Formula & Symmetry & Theory & Width of the photon-energy range with indefinite permittivity [eV] & CIE 1976 a,b chroma & Lightness index L* & CIELAB red–green component & b* value & Smallest principal plasma frequency ħω_p [eV] \\
\hline
Nb$_{5}$Mo & P4/mmm & r²SCAN+rVV10 & 0.00 & 2 & 80.5 & 1 & -1 & 6.88 \\